{"formula": "MgCrO4 (magnesium chromate)", "sg": "C2/m", "case": "(110) slab, O termination above O and Mg, from the bulk band edges", "xc": "HSE06", "surface electron affinity [eV]": 4.3}
{"formula": "(110) double perovskite TaCrSr2O6 surface", "case": "half a layer of O termination above Sr2CrTaO2, from the bulk band edges", "xc": "r²SCAN+U", "surface electron affinity [eV]": 3.2}
{"formula": "(11-20) Y2Cs2S3Te surface", "sg": "P3m1", "case": "10.3 Å thick film", "xc": "HSE06", "surface electron affinity [eV]": 1.6}
{"formula": "AgCu2AsS4", "sg": "I-42m", "case": "(001) surface, ending in half a plane of Cu over 2 S, from the bulk band edges", "xc": "r²SCAN", "surface electron affinity [eV]": 4.6}